Simulation summary

r2SCAN run on CdZn3Se3Te (space group R3m) finished: unit cell volume (hexagonal axes) = 615.3 Å³, number of formula units Z = 3
r2SCAN run on trigonal Cr₂WO₆ (space group No. 162) finished: unit cell volume = 89.37 Å³, number of atoms in the cell = 9
r2SCAN+rVV10 run on trigonal Sc₂CI₂ (space group No. 165) finished: unit cell volume (Z = 14) = 1653 Å³
r2SCAN run on AgAlSSe (space group Cc) finished: unit cell volume = 364.4 Å³, number of atoms in the cell = 16, volume per atom = 22.78 Å³
PET-OMat-S (machine-learned potential) run on NiPd5Ag2 (space group P2/m) finished: unit cell volume (8 atoms) = 122.8 Å³
PBE+U run on BaCr2F8 (space group I422) finished: unit cell volume (Z = 2) = 338.8 Å³
LDA run on 1T-TiSe₂ finished: unit cell volume (3 atoms) = 60.30 Å³
PBEsol run on orthorhombic PtGe₂ (space group No. 58) finished: unit cell volume (6 atoms) = 104.5 Å³
PET-MAD-S 1.6 (machine-learned potential) run on monoclinic UCd₂O₅ (space group No. 15) finished: unit cell volume (Z = 4) = 467.8 Å³, volume per atom = 14.62 Å³
PET-OMat-S (machine-learned potential) run on Pb2Sn2MgTe5 (space group R3m) finished: unit cell volume (hexagonal axes, Z = 3) = 981.2 Å³
MACE-MPA-0 (machine-learned potential) run on rhombohedral PbSnSSe (space group No. 166) finished: unit cell volume (hexagonal axes, 24 atoms) = 662.0 Å³
r2SCAN+rVV10 run on monoclinic Rb₅NpS₆ (space group No. 12) finished: unit cell volume = 761.8 Å³, number of formula units Z = 2